## Al4 Ir3 La2 Zn1 (#115)
r²SCAN results
E_above_hull: 69 meV atom⁻¹
cohesive energy (E_coh): 5.30 eV/atom
density of states at the Fermi level: 0.71 per eV per atom
γ_band: 16.8 mJ/(mol K²)
ρ: 8.93 g/cc
formation energy per atom including spin-orbit coupling: -0.791 eV/atom

## Ag1 Co2 Ni5 (#3), +1.5% (001) biaxial strain
PBEsol+DMFT results
γ: 230.72 mJ/(mol K²)

## Co1 F6 Mg1 Zn1 (#163)
r2SCAN+U results
constant-volume heat capacity at 50 K: 25.2 J/(mol K)
constant-volume heat capacity at 100 K: 81.0 J/(mol K)
constant-volume heat capacity at 200 K: 158.4 J/(mol K)
constant-volume heat capacity at 298 K: 189.9 J/(mol K)
constant-volume heat capacity at 600 K: 215.1 J/(mol K)
constant-volume heat capacity at 1000 K: 220.5 J/(mol K)

## Co3 Fe4 (#139)
r²SCAN results
E_above_hull: 7 meV atom⁻¹
cohesive energy (E_coh): 4.89 eV/atom
density of states at the Fermi level: 0.36 per eV per atom
γ_band: 6.02 mJ/(mol K²)
ρ: 8.27 g/cc

## N5 Ta2 V1 Zr2 (#187), cell parameters taken from Ta2Nb2VN5
PBEsol+DMFT results
γ: 10.05 mJ/(mol K²)

## Al1 O4 Rh1 (#109)
r²SCAN results
E_above_hull: 73 meV atom⁻¹
cohesive energy (E_coh): 5.19 eV/atom
density of states at the Fermi level: 0.15 per eV per atom
γ_band: 2.04 mJ/(mol K²)
ρ: 5.56 g/cc

## Co3 Ni1 Si8 (#221), +1.5% (110) biaxial strain
PBEsol+DMFT results
γ: 12.47 mJ/(mol K²)

## Hf3 Te8 V1 (#166)
r2SCAN+rVV10 results
E_above_hull: 52 meV atom⁻¹
cohesive energy (E_coh): 4.57 eV/atom
density of states at the Fermi level: 0.38 per eV per atom
γ_band: 10.8 mJ/(mol K²)
ρ: 7.29 g/cc
formation energy per atom including spin-orbit coupling: -0.822 eV/atom

## Ga7BN8 (Cm)
r²SCAN results
average atomic volume at 300 K: 10.69 Å³/atom
ρ(300 K): 5.93 g/cc
static-lattice bulk modulus: 209 GPa
K(T = 0 K): 203 GPa
K(T = 300 K): 202 GPa
Cp at 300 K: 272 J/(mol K)

## YbZn2(PO4)2 (P-1)
r²SCAN results
E_above_hull: 33 meV atom⁻¹
cohesive energy (E_coh): 5.11 eV/atom
density of states at the Fermi level: 0.31 per eV per atom
γ_band: 9.5 mJ/(mol K²)
ρ: 4.94 g/cc
formation energy per atom including spin-orbit coupling: -2.452 eV/atom

## amorphous Si60La40 oxide
r2SCAN+rVV10 results
remark: a learned potential made the glass
phonon contribution to the entropy at 300 K: 2.23 k_B per atom
zero-point energy (ZPE): 84.6 meV atom⁻¹

## Al1 Sc1 Y1 Zn1 (#216)
r²SCAN results
E_above_hull: 24 meV atom⁻¹
cohesive energy (E_coh): 3.72 eV/atom
density of states at the Fermi level: 0.58 per eV per atom
γ_band: 5.48 mJ/(mol K²)
ρ: 4.47 g/cc

## Sr2MnWO6 (P21/c)
r2SCAN+U results
phonon entropy at 50 K: 19 J/(mol K)
phonon entropy at 100 K: 67 J/(mol K)
phonon entropy at 200 K: 161 J/(mol K)
phonon entropy at 298 K: 235 J/(mol K)
phonon entropy at 600 K: 389 J/(mol K)
phonon entropy at 1000 K: 512 J/(mol K)

## SrMgNiGe2 (I-4m2)
r²SCAN results
E_above_hull: 89 meV atom⁻¹
cohesive energy (E_coh): 3.62 eV/atom
density of states at the Fermi level: 0.45 per eV per atom
γ_band: 5.30 mJ/(mol K²)
ρ: 5.29 g/cc

## Ga2 Ir1 Rh1 (#123)
r²SCAN results
E_above_hull: 1 meV atom⁻¹
cohesive energy (E_coh): 5.14 eV/atom
density of states at the Fermi level: 0.34 per eV per atom
γ_band: 3.20 mJ/(mol K²)
ρ: 13.18 g/cc
formation energy per atom including spin-orbit coupling: -0.569 eV/atom

## La2BiO5 (P21/c)
r²SCAN results
E_above_hull: 82 meV atom⁻¹
cohesive energy (E_coh): 5.77 eV/atom
density of states at the Fermi level: 0.06 per eV per atom
γ_band: 1.04 mJ/(mol K²)
ρ: 7.31 g/cc
formation energy per atom including spin-orbit coupling: -2.671 eV/atom